crystal; symmetry; method; remark; result
BaZn3P3; Pm-3n; DFT (r2SCAN); -; "unit-cell volume 299.7 Å³; number of atoms in the cell 14"
NbMoAs2S4; P2_1/c, monoclinic; DFT (r2SCAN); -; "unit-cell volume 664.0 Å³; number of formula units Z 4"
Ba2CoPtN; P4/mmm; DFT (PBEsol); -; unit-cell volume (Z = 1) 109.1 Å³
cubic perovskite calcium tin oxide; Pm-3m, cubic; DFT (PBE); -; "unit-cell volume 67.82 Å³; number of atoms in the cell 5"
ZrV2S3Se3; P3m1; r2SCAN+D3(BJ); -; "unit-cell volume 182.9 Å³; number of atoms in the cell 9"
CaC4Se4; I4_1/amd, tetragonal; AM05; -; "unit-cell volume 986.0 Å³; number of atoms in the cell 36"
LiCuS; P6_3/mmc, hexagonal; DFT (r2SCAN); -; unit-cell volume (Z = 2) 88.63 Å³
Ba8As4OH2; I4/mmm; SevenNet-0 (machine-learned potential); -; "unit-cell volume (30 atoms) 960.1 Å³; volume per atom 32.00 Å³"
Sn3CdO4; C2/m; DFT-LDA; doubtful: it relaxed to a cell whose proportions differ from the given one's by over 8%; unit-cell volume (32 atoms) 507.1 Å³
Zr8ZnSn2; C2/m, monoclinic; DFT (r2SCAN); -; unit-cell volume (22 atoms) 484.4 Å³
cubic hafnia; Fm-3m, cubic; DFT (PBEsol); -; "unit-cell volume 128.3 Å³; number of atoms in the cell 12"
Li3Pr4ScMo8O32; C2, monoclinic; r2SCANh; -; unit-cell volume (96 atoms) 1225 Å³
strontium dicarbide-II; C2/c, monoclinic; DFT (PBEsol); -; "unit-cell volume 223.8 Å³; number of formula units Z 4"
Li2CdPb; Fm-3m, cubic; MACE-MPA-0 (machine-learned potential); -; "unit-cell volume 327.9 Å³; number of atoms in the cell 16"
Mg2AuAlTe4; I-42m, tetragonal; PET-OMAD-S (machine-learned potential); -; "unit-cell volume 501.2 Å³; number of atoms in the cell 16; volume per atom 31.32 Å³"
Mg2ZrLi; P4/mmm, tetragonal; DFT-LDA; -; "unit-cell volume 79.75 Å³; number of formula units Z 1; volume per atom 19.94 Å³"